Simulation summary

With rev-vdW-DF2, we obtain for Re2PtSe2Te4 [P-6m2, #187] (remark: another spin order may be lower) a net magnetisation per formula unit of 0.59 Bohr magnetons.

Calculations on MnNa4O4 [P-1, #2] with r²SCAN+U (remark: the magnetic order is undecided) yield a magnetic moment of 3.00 μB/formula unit.

Calculations on Zn2Ga3Ge5 [I4/mmm] with DFT (r2SCAN) yield a magnetic moment per formula unit of 0.00 μB.

Calculations on HfTi2VO8 [Cmmm] with SCAN (remark: another spin order may be lower) yield a total magnetic moment of 1.00 μB per formula unit.

With DFT (r2SCAN), we obtain for VTaO3 [R3c, #161] a magnetic moment of 2.0 μB/formula unit.

With DFT (r2SCAN), we obtain for ZrIrCu [Cmcm] a magnetic moment of 0.00 μB per formula unit.

Calculations on BiAgCsBr6 [C2, #5] with r²SCAN+rVV10 yield a net magnetisation per formula unit of 0.00 Bohr magnetons.

Calculations on Sr2YMn2O7 [P21/m] with r²SCAN+U yield a total spin moment of 7.00 μB/formula unit.

With r²SCANh, we obtain for Bi12Sc11AlO48 [C2] a magnetic moment per formula unit of 0.00 μB.

With DFT (r2SCAN), we obtain for Mn2CoSnN [P4/mmm] a total magnetic moment per formula unit of 1.37 μB.

Calculations on NaBF4 [I41/a, #88] with r²SCAN0 yield a net magnetic moment of 0.00 μB/formula unit.

Calculations on Au2BiSbTe2 [Cc, #9] with r²SCAN+rVV10 yield a net magnetic moment of 0.00 μB/formula unit.

With r²SCAN+U+rVV10, we obtain for CrScF5 [C2/c, #15] a total magnetic moment of 0.00 μB per formula unit.

Calculations on PBr2Cl [P-1, #2] with r²SCAN+rVV10 yield a magnetic moment per formula unit of 0.00 μB.

Calculations on Ni3V3Ta6C2 [Imm2, #44] with DFT (PBE) yield a magnetic moment of 0.00 μB/formula unit.

With HSEsol, we obtain for bromellite (BeO) a total magnetic moment of 0.00 μB per formula unit.

With DFT (r2SCAN), we obtain for MnCo2N3 [I-4m2, #119] a magnetic moment per formula unit of 0.00 μB.

With DFT (r2SCAN), we obtain for Th3C2Br [P63/mmc, #194] a total magnetic moment of 0.00 μB/formula unit.

Calculations on CrBi2Tl3Se6 [C2/m, #12] with r²SCAN+rVV10 yield a magnetic moment of 3.0 μB per formula unit.

With hybrid DFT (HSE06), we obtain for Al2ZnSiN4 [Pmn21, #31] a magnetic moment per formula unit of 0.00 μB.

Calculations on NiCs4O4 [C2/m, #12] with PBEsol+SOC (remark: another spin order may be lower) yield a magnetic moment of 2.00 μB per formula unit.

With DFT (r2SCAN), we obtain for Ta3Y2Ge4 [P41212, #92] a total magnetic moment of 0.00 μB per formula unit.

With hybrid DFT (HSE06), we obtain for BiTcPaLi [F-43m, #216] a total magnetic moment of 0.00 μB/formula unit.

Calculations on CeTl2P2S7 [P21/c, #14] with optB86b-vdW yield a magnetic moment of 1.00 μB per formula unit.

With HSE06+D3, we obtain for Mo13PdS26 [P-1, #2] a net moment per formula unit of 0.00 μB.

With DFT (r2SCAN), we obtain for In24CrSi23O72 [C2] (remark: the magnetic order is undecided) a total magnetic moment of 2.00 μB per formula unit.

With DFT (r2SCAN), we obtain for Lu5Si3 [P63/mcm, #193] a net magnetic moment of 0.00 μB per formula unit.

With HSE06+D3, we obtain for SbSI [Pnma, #62] a net moment of 0.00 μB/formula unit.

With r²SCAN+U, we obtain for CuMgNiO3 [Cm] a total magnetic moment of 1.00 μB per formula unit.

Calculations on FeMgGe [P-62m, #189] with DFT (r2SCAN) (remark: another spin order may be lower) yield a magnetic moment of 2.51 μB/formula unit.

Calculations on Pb3BaO [P4/nmm, #129] with DFT (r2SCAN) yield a net magnetisation per formula unit of 0.00 Bohr magnetons.

With DFT (r2SCAN), we obtain for Mo2NdO7 [P42/mnm, #136] (remark: 4f moments left out) a magnetic moment of 0.00 μB/formula unit.